Calculated properties

Within DFT-PBEsol, MgCdZn2Se4 (P-42m) is found to have a direction-averaged hole mass mh (harmonic mean) of 0.281 mₑ, a Voigt–Reuss–Hill shear modulus of 20.36 GPa, a Young's modulus (Voigt–Reuss–Hill average) of 54.54 GPa, an elastic modulus C11 of 71.29 GPa and an elastic modulus C12 of 47.86 GPa.

Within DFT-r2SCAN, cubic Cd1 Ni4 Sc1 (F-43m, cubic) is found to have an elastic tensor component C11 of 247 GPa, an elastic tensor component C12 of 118 GPa and an elastic tensor component C44 of 87.1 GPa.

monoclinic Ag2 Cu1 F6 Hg1 (P21/c, monoclinic) was studied in r²SCAN+U, where its E_form equals -1.51 eV per atom.

tetragonal Br2 Cl4 Cs2 Pu1 (I4/mmm, tetragonal) was studied in r²SCAN+U, where its Pu–Cl nearest-neighbor distance equals 2.60 angstrom, its Pu–Br nearest-neighbor distance equals 2.77 angstrom and its Cs–Cl nearest-neighbor distance equals 3.84 angstrom.

monoclinic Cl8 Fe2 K1 Mg1 (C2/m, monoclinic) was studied in r²SCAN+U+rVV10, where its density of electronic states at εF equals 0.74 per eV per atom.

Within DFT-r2SCAN, monoclinic Cu2 Se3 Si1 (Cc, monoclinic) is found to have a shear modulus of elasticity of 31.7 GPa, a modulus of elasticity in tension of 82.9 GPa, a Poisson coefficient of 0.31, a density of 5.25 g cm⁻³, a hydrostatic bulk modulus of 71.8 GPa and a universal anisotropy index A^U of 0.73. In the lab, it shows a density of 5.15 g/cm³ (β, monoclinic).

Within DFT-r2SCAN, monoclinic Au2 Ba1 In5 (C2/m, monoclinic) is found to have a calculated band gap of 0.00 eV.

Within DFT-r2SCAN, CsPF6 (R-3m) is found to have a mean net atomic charge of Cs from Bader analysis of 0.97 e, a mean net atomic charge of P from Bader analysis of 4.00 e and a mean net atomic charge of F from Bader analysis of -0.83 e.

orthorhombic B3 K1 O9 Sr4 (Ama2, orthorhombic) was studied in DFT-r2SCAN (remark: signs depend on the cell's orientation), where its nonlinear optical coefficient d32 equals -0.76 pm/V, its nonlinear optical coefficient d31 equals 0.25 pm/V and its nonlinear optical coefficient d33 equals 0.21 pm/V.

Within DFT-r2SCAN, monoclinic Ir1 Li1 Lu2 O6 (P21/c, monoclinic) is found to have a modulus of the lutetium nuclear quadrupole coupling e²Qq/h of 1799 MHz and a highest-frequency Lu NQR line of 356 MHz.

Within DFT-r2SCAN, tetragonal Ga2 Sc2 Sn1 (P4/mbm, tetragonal) is found to have a DOS at EF with SOC of 0.35 per eV per atom.

trigonal Hf1 Ni2 P2 (P-3m1, trigonal) was studied in DFT-r2SCAN, where its density of electronic states at εF equals 0.51 per eV per atom.